Formula & Method & Result \\
\hline
bilayer with CH on top of PtSeTe & r²SCAN+rVV10 & interfacial binding energy (E$_b$) 13.4 meV/Å²; d$_{int}$ 3.02 angstrom; interface dipole Δ -0.120 eV \\
bilayer with MoS$_2$ on top of WS$_2$ & r²SCAN+rVV10 & interfacial binding energy (E$_b$) 17.9 meV/Å²; d$_{int}$ 3.40 angstrom; interface dipole Δ 0.0216 eV \\
bilayer with HfSe$_2$ on top of BiTeI & r²SCAN+rVV10 & interfacial binding energy (E$_b$) 11.71 meV/Å²; d$_{int}$ 3.575 angstrom \\
bilayer with SnSe$_2$ on top of WSe$_2$ & r²SCAN+rVV10 & interfacial binding energy (E$_b$) 15.0 meV/Å²; d$_{int}$ 3.56 angstrom; interface dipole Δ 0.0468 eV \\
BiTeBr on PtSe2 & r²SCAN+rVV10 & interfacial binding energy (E$_b$) 11.52 meV/Å²; d$_{int}$ 3.405 angstrom \\
bilayer with InSe on top of SiH & r²SCAN+rVV10 & interfacial binding energy (E$_b$) 7.87 meV/Å²; d$_{int}$ 2.717 angstrom; interface dipole Δ 0.022 eV \\
bilayer with WSeS on top of MoS$_2$ & r²SCAN+rVV10 & interfacial binding energy (E$_b$) 17.70 meV/Å²; d$_{int}$ 3.389 angstrom; interface dipole Δ -0.018 eV \\
bilayer with MgI$_2$ on top of MoSeTe & r²SCAN+rVV10 & interfacial binding energy (E$_b$) 12.1 meV/Å²; d$_{int}$ 3.90 angstrom; interface dipole Δ -0.0853 eV \\
PtSeTe on PdSe2 & r²SCAN+rVV10 & interfacial binding energy (E$_b$) 15.9 meV/Å²; d$_{int}$ 3.42 angstrom; interface dipole Δ -0.128 eV \\
MoS2 on PtSe2 & r²SCAN+rVV10 & interfacial binding energy (E$_b$) 16.0 meV/Å²; d$_{int}$ 3.40 angstrom; interface dipole Δ 0.0261 eV \\
MgPSe3 on In2Se3-oct & r²SCAN+rVV10 & interfacial binding energy (E$_b$) 12.2 meV/Å²; d$_{int}$ 3.56 angstrom; interface dipole Δ -0.0903 eV \\
bilayer with SbI$_3$ on top of phosphorene & r²SCAN+rVV10 & interfacial binding energy (E$_b$) 13.51 meV/Å²; d$_{int}$ 3.615 angstrom; interface dipole Δ -0.06 eV \\
bilayer with Mo$_x$W$_{1-x}$Se$_2$ (x = 0.75) on top of PtSSe & r²SCAN+rVV10 & interfacial binding energy (E$_b$) 16.0 meV/Å²; d$_{int}$ 3.52 angstrom; interface dipole Δ -0.0344 eV \\
WSe2 on HfSe2 & r²SCAN+rVV10 & interfacial binding energy (E$_b$) 15.6 meV/Å²; d$_{int}$ 3.52 angstrom; interface dipole Δ -0.0436 eV \\
bilayer with SnO on top of In2Se3-tet & r²SCAN+rVV10 & interfacial binding energy (E$_b$) 10.4 meV/Å²; d$_{int}$ 3.83 angstrom; interface dipole Δ -0.0314 eV \\
bilayer with PtO$_2$ on top of GeBi$_2$Te$_4$ & r²SCAN+rVV10 & interfacial binding energy (E$_b$) 16.69 meV/Å²; d$_{int}$ 3.037 angstrom \\